Compound  Symmetry  System  Theory  Result
intermetallic Pd5Pt6Ga  Immm  -  DFT (r2SCAN)  plasma energy 4.52 eV; Fermi-surface rms average of vF 3.03 ×10⁵ m/s; ρ0 × λ 8.84 ×10⁻¹⁶ Ω m²; plasma frequency along the direction where it is lowest 4.18 eV; largest intraband plasma frequency 4.86 eV; resistivity × MFP along the best axis 7.84 ×10⁻¹⁶ Ω m²
Sc3Rh5B2 (scandium rhodium boride)  P4/mbm  -  DFT (r2SCAN)  C_abs/V of a small sphere in water (400–700 nm) 15 μm²/μm³; C_abs/V of a small sphere in water (700–1350 nm) 4.9 μm²/μm³
In4NAs3  Amm2  -  HSEsol  lowest zone-center optical phonon frequency (negative if imaginary) 38.22 1/cm
intermetallic TbAl  Pbcm  -  DFT (r2SCAN)  wavenumber shift per unit pressure of the highest-lying mode 8.0 cm-1/GPa; mode Grüneisen parameter γ(ω_max) 1.57; smallest Gruneisen parameter of phonon modes at 50 cm-1 and above 0.6; elastic bulk modulus 67 GPa
SrCaSc4O8 (strontium calcium scandium oxide)  Amm2  -  DFT (r2SCAN)  average volume per atom 12.3 Å³/atom
Ta2Nb2CN  P3m1  (0001) in-plane biaxial strain of +2%, no out-of-plane cell relaxation  hybrid DFT (HSE06)  DOS near EF (about ±0.2 eV) 0.329 states/eV per atom; energy difference ΔE with respect to the unstrained lattice 20.21 meV per atom; average of the two in-plane principal stresses (tension taken as positive) 11.18 GPa
Ge2Te2S  Cmc21  -  r2SCAN+rVV10  D(EF) 0.38 per eV per atom
Be4(P2S6)3  C2/m  -  r2SCAN+rVV10  in-plane electron mass 0.94 m_0; electron DOS mass mde 2.1 m_0; electron effective density of states (Nc) at 300 K 7.4e+19 per cm³; spacing of the two lowest CBs 0.17 eV; effective mass of holes 1.9 m_0; in-plane hole effective mass 1.4 m_0
C9H7CrO3  P-1  -  r2SCAN+rVV10  distance to the convex hull 343 meV per atom; cohesive energy of the solid 5.18 eV per atom; density ρ 1.74 g/cm3
ScTi3N4  Pm-3m  on the lattice of ScHf3N4  OFR2  DOS near EF (about ±0.2 eV) 0.501 states/eV per atom
Ti2Si3C5  P3m1  -  DFT (r2SCAN)  electron band mass 0.67 m_0
La3AgFe4O12 (lanthanum silver iron oxide)  Pm  -  r2SCAN+U  Fe 3d orbital occupancy per atom 5.6; occupied Fe 3d band center relative to the Fermi level -6.18 eV; O 2p orbital occupancy per atom 5.0; occupied O 2p band center relative to the Fermi level -3.11 eV